Computed values

- CuI (110) [F-43m]/CdSnAs2 (110) [I-42d]: r2SCAN+rVV10 interfacial separation energy per unit area 0.84 J/m^2, shortest interfacial contact distance 2.31 angstrom, interface dipole barrier -0.01 eV
- C15H9NO3 in P21: r2SCAN+rVV10 shifted to the HSE06 gap long-wavelength refractive index 1.93, ε∞ 3.74, n(589 nm) 2.07, Δn(λ → ∞) 0.617, optical birefringence at 589 nm 0.768, energy at which direct absorption first reaches 1 per micrometre 2.72 eV